| formula | symmetry | system | theory | remark | result |
|---|---|---|---|---|---|
| LuAl3C3 | P63/mmc | - | r2SCAN meta-GGA | - | m_e* 0.31 mₑ |
| K2Ru(NO)(NO2)2Cl3 | P21/m | - | r2SCAN meta-GGA | - | E_g (r2SCAN, no SOC) 2.44 eV |
| AuSe2O5 | C2/c | - | HSE06 hybrid DFT | - | calculated electronic band gap 1.9 eV |
| HfCoRhZn | F-43m | - | r2SCAN meta-GGA | - | K_0 166 GPa |
| Cr2PdTe6 | P-31m | two-dimensional crystal, 1 layer thick | DFT-LDA | doubtful: it includes the strain energy of another functional's geometry | ΔH_f 0.0 eV atom⁻¹ |
| BaMnF6 | R-3m | - | r2SCAN+U | has imaginary modes; without LO-TO splitting | highest Γ-point phonon frequency 612 cm⁻¹ |
| CaYbGe2N4 | I-4 | - | r2SCAN meta-GGA | - | energy above hull (E_hull) 54 meV per atom; E_coh per atom 4.66 eV atom⁻¹; mass per unit volume 6.53 g/cm3; DFT+SOC formation energy -0.767 eV atom⁻¹ |
| Cu3PSe2S2 | Pmn21 | V_{Cu} defect, Wyck. 2a, frac. coords. 0 0.17 0, most defect-favoring growth limit | r2SCAN with HSE06 band edges | - | ΔE_f(q = 0) with the Fermi energy at the VBM 0.19 eV; ΔE_f(q = -1) with the Fermi energy at the VBM 0.25 eV |
| P4/nmm WO3(001) on Cmcm Ta3N5(110) | - | - | r2SCAN+rVV10 | - | interfacial work of separation 0.670 J/m^2; shortest interatomic distance across the interface 2.15 Å; interface dipole 0.431 eV |
| Y8Sn3BiTe4 | R-3m | - | r2SCAN+rVV10 | - | mean atoms-in-molecules (AIM) basin volume for Y 17.3 Å³; mean atoms-in-molecules (AIM) basin volume for Sn 42.5 Å³; mean atoms-in-molecules (AIM) basin volume for Bi 43.2 Å³; mean atoms-in-molecules (AIM) basin volume for Te 42.5 Å³ |
| BaMg5Bi4 | P-3m1 | O_{Bi} defect, Wyckoff position 2d (1/3, 2/3, 0.4) | r2SCAN+rVV10 with HSE06 band edges | - | (+1/0) charge transition level above the VBM 0.47 eV; (+1/0) charge transition level below the CBM 0.12 eV; (0/-1) charge transition level above the VBM 0.59 eV; (0/-1) charge transition level below the CBM 0.00 eV |
| ScNi4Sn6 | I-42m | - | r2SCAN meta-GGA | - | DOS at E_F 0.50 per eV per atom |
| C14H13NO6Zn | P-1 | - | r2SCAN+rVV10 | - | calculated electronic band gap 3.3 eV |
| thortveitite (Sc2Si2O7) | C2/m | Ir substituting for Sc, 1 in 6 | GGA-PBEsol | - | calculated max. energy gap near E_F 2.201 eV; calculated gap between the highest occupied and lowest unoccupied levels 2.201 eV |
| CrGe8As7Te20 | Cm | - | r2SCAN+rVV10 | the magnetic order is undecided | largest atomic magnetic moment 3.21 μB; magnetization 0.04 T; energetic preference for ferromagnetism over the lowest-lying alternative ordering 0.0 meV per magnetic atom |
| TbSF | P4/nmm | Tb_{i} defect | DD-RSH-CAM | further charges may be stable; 4f levels left out | (+3/+2) charge transition level above the VBM 2.43 eV; (+3/+2) charge transition level below the CBM 0.21 eV; (+2/+1) charge transition level above the VBM 2.55 eV; (+2/+1) charge transition level below the CBM 0.09 eV; (+1/0) charge transition level above the VBM 2.61 eV; (+1/0) charge transition level below the CBM 0.02 eV |